Calculated properties

r2SCAN+SOC gives KTiF2Cl2 (space group P4/mmm) a magnetization M of 0.17 μB per atom.

r2SCAN predicts that La3IrZn (space group Fmmm) has a reflectance at a wavelength of 450 nm of 52 %, a reflectance at a wavelength of 550 nm of 60 %, a reflectance at a wavelength of 633 nm of 62 % and a reflectance at a wavelength of 650 nm of 63 %.

r2SCAN predicts that Sc2MnGaC (space group P4/mmm) has a ΔE_f of -0.63 eV/atom.

r2SCAN predicts that Mg4TiN4 (space group P-1) (at 300 K) has a median mean free path (MFP) of heat-conducting phonons of 49 nm, a median v_g (heat carriers) of 5.0 km s⁻¹ and a median τ of heat-carrying phonons of 8.5 ps.

r2SCAN+rVV10 gives CsMg2In2Cl7 (space group R32) an E_above_hull of 120 meV/atom, a cohesive energy of 3.33 eV/atom and a theoretical density of 2.56 g/cc.

Boltzmann equation in r2SCAN+U gives Sr3CaMn2O8 (space group P4mm) a relative contribution of phonon coherences to the lattice thermal conductivity at room temperature (BTE, r2SCAN+U) of 12.28 % and a mean relative phonon linewidth at room temperature (BTE, r2SCAN+U) of 5.00 %.

HSE12+SOC gives HfIrCu (space group Cmcm) (+1.6% biaxial strain in the (010) plane, other dimensions held) a calculated band gap of 0.00 eV.

r2SCAN+U gives AgNi2IrO6 (space group R3) a magnetization M of 0.21 μB per atom.